Calculated properties

rhombohedral Al2PAs (space group R3m) was studied in PBE+D4, where its volume of the unit cell (hexagonal axes) equals 258.0 Å³ and its number of atoms in the cell equals 12.

Within DFT (r2SCAN), hexagonal ZrRhSn (space group P-62c) is found to have a volume of the unit cell (18 atoms) of 341.6 Å³.

Within DFT (r2SCAN), tetragonal Mg2SnSiN4 (space group I-42m) is found to have a volume of the unit cell of 193.0 Å³ and a number of formula units Z of 2.

cubic TaNb3Co12 (space group Im-3m) was studied in MACE-MPA-0 (machine-learned potential), where its volume of the unit cell equals 389.4 Å³ and its number of formula units Z equals 2.

Within DFT (r2SCAN), LiPd2Cu9 (space group P-3m1) is found to have a volume of the unit cell (12 atoms) of 146.1 Å³.

Within DFT (r2SCAN), trigonal SrRuIrO6 (space group P312) (remark: doubtful) is found to have a volume of the unit cell (9 atoms) of 124.8 Å³.

Within DFT (r2SCAN), hexagonal Ta3C2 (space group P6_3/mmc) is found to have a volume of the unit cell (10 atoms) of 127.4 Å³ and a volume per atom of 12.74 Å³.

monoclinic Al2SSeTe (space group Cm) was studied in vdW-DF2, where its volume of the unit cell equals 287.3 Å³ and its number of formula units Z equals 2.

monoclinic K2Zn2ScInCl12 (space group C2) was studied in DFT (r2SCAN), where its volume of the unit cell (36 atoms) equals 994.9 Å³ and its volume per atom equals 27.64 Å³.

Within MACE-MPA-0 (machine-learned potential), monoclinic BaAg2SiS3Se (space group Cm) is found to have a volume of the unit cell (16 atoms) of 388.6 Å³.

Within DFT (r2SCAN), monoclinic ZrTi5O12 (space group Cm) is found to have a volume of the unit cell (Z = 2) of 428.4 Å³ and a volume per atom of 11.90 Å³.

Within DFT (PBE), tetragonal InBi (space group P4/nmm) is found to have a volume of the unit cell of 124.4 Å³ and a number of formula units Z of 2.

Within OFR2, Ag3In2GaO6 (space group C2/m) is found to have a volume of the unit cell (Z = 2) of 328.8 Å³ and a volume per atom of 13.70 Å³.

trigonal Ta3Mo2CN4 (space group P3m1) was studied in BEEF-vdW, where its volume of the unit cell (Z = 1) equals 107.8 Å³.

Within DFT (r2SCAN), K2ThTe3 (space group C2/m) is found to have a volume of the unit cell of 947.8 Å³ and a number of atoms in the cell of 24.

Within DFT (PBE), trigonal GaSb2BBi4 (space group P3m1) is found to have a volume of the unit cell (Z = 1) of 279.3 Å³ and a volume per atom of 34.92 Å³.

Within DFT (PBEsol), orthorhombic La2Co3 (space group Cmce) is found to have a volume of the unit cell of 363.9 Å³, a number of atoms in the cell of 20 and a volume per atom of 18.20 Å³.

MgTe (space group P42/mnm) was studied in hybrid DFT (HSE06), where its volume of the unit cell (Z = 4) equals 281.3 Å³ and its volume per atom equals 35.17 Å³.

triclinic Mg8Zn8Si16BiAs31 (space group P1) was studied in HSEsol, where its volume of the unit cell equals 1426 Å³ and its number of atoms in the cell equals 64.

tetragonal CuCl (space group I4/m) was studied in r2SCAN+rVV10, where its volume of the unit cell equals 352.0 Å³, its number of formula units Z equals 8 and its volume per atom equals 22.00 Å³.

orthorhombic Sr3Al8 (space group Immm) was studied in DFT (r2SCAN), where its volume of the unit cell equals 548.0 Å³ and its number of formula units Z equals 2.

trigonal In2SbTe5 (space group P-3m1) was studied in r2SCAN+rVV10, where its volume of the unit cell (48 atoms) equals 1621 Å³.

Within DFT (r2SCAN), Hf4Cr4Si7 (space group I4/mmm) is found to have a volume of the unit cell of 892.2 Å³ and a number of atoms in the cell of 60.

V4W5 (space group C2/m) was studied in DFT (PBEsol), where its volume of the unit cell equals 259.3 Å³, its number of atoms in the cell equals 18 and its volume per atom equals 14.41 Å³.

Within r2SCAN+D3(BJ), rhombohedral As2O3 (space group R3m) is found to have a volume of the unit cell (hexagonal axes) of 270.1 Å³, a number of formula units Z of 3 and a volume per atom of 18.00 Å³.

tetragonal Sr5Ge3H (space group I4/mcm) was studied in PET-OMAD-S (machine-learned potential), where its volume of the unit cell (36 atoms) equals 1002 Å³.

Within r2SCAN+U, InPuCl4 (space group C2/c) is found to have a volume of the unit cell (Z = 4) of 772.6 Å³.

Within DFT (r2SCAN), monoclinic La2PtSi2 (space group C2/m) is found to have a volume of the unit cell (20 atoms) of 465.4 Å³.

Within rVV10, tetragonal CaHg2Zn2Se5 (space group I-4m2) is found to have a volume of the unit cell (Z = 2) of 574.0 Å³.

CaIrIn4 (space group Pmma) was studied in DFT (PBEsol), where its volume of the unit cell equals 272.2 Å³, its number of atoms in the cell equals 12 and its volume per atom equals 22.69 Å³.

Within DFT (r2SCAN), tetragonal SnPtO4 (space group I4_1md) is found to have a volume of the unit cell (Z = 4) of 275.7 Å³.

Within DFT (r2SCAN), triclinic CsK4BaMg8Ga8(NO)F48·2H2O (space group P1) is found to have a volume of the unit cell of 1083 Å³ and a number of atoms in the cell of 78.